DFT results

| Crystal | Space group | System | Method | Remark | Result |
|---|---|---|---|---|---|
| Ag$_2$CdO$_4$ | I4$_1$/a | indium atom occupying a cadmium lattice site | HSE06 | further charges may be stable | (0/+) thermodynamic transition level above the valence band edge 2.03 eV; (0/+) thermodynamic transition level below the conduction band edge 0.13 eV |
| FeSe2 | Pa-3 | (110) surface, no spin | r2SCAN+rVV10 | - | specific surface energy 1.5 J/m² |
| CuBS$_2$ | P2$_1$ | (10$\bar{1}$)-oriented surface, top layer Cu, then S, from the bulk band edges | r²SCAN | - | E$_{vac}$ − E$_{CBM}$ 4.3 eV |
| La$_2$PdGe$_3$ | Imm2 | - | r²SCAN | - | mean interband ε″ (800–2500 nm) 24 |